According to DFT-PBEsol, Rb2PdF6 (P-3m1) has a computed direct band gap of 2.215 eV.
According to DFT-r2SCAN, the (2 0 -1) facet of Sr3Pd2Sn4 (#12) (outermost layer Sr, subsurface Pd) has a vacuum work function of 2.07 eV.
According to DFT-r2SCAN, C49-TiSi2(021)/Si(110) interface with interstitial O (at a coverage of 0.6 × 10¹⁴ atoms cm⁻²) (remark: another sort of site lies lower; an idealized interface; this method failed its lab check) has a change in the conduction-band Schottky barrier with dopant segregation (doped − undoped) of -0.02 eV.
According to DFT (LDA), Ca4N2ClI (R-3m) has a formation energy of -1.73 eV atom⁻¹.
At the DFT-PBEsol level, SrPd2Al (#59) shows an electrical resistivity at 300 K of 10.2 uOhm cm.
According to B1WC, CaBeSi2As4 (#82) has a computed band gap E_g of 1.63 eV.
According to DFT-r2SCAN, the (1 7 0) facet of CoZnB (#63) has a surface formation energy of 1.50 J/m².
At the r2SCAN+rVV10 level, C14H16NiO2P2Se4 (P-1) shows a computed smallest direct gap of 1.46 eV.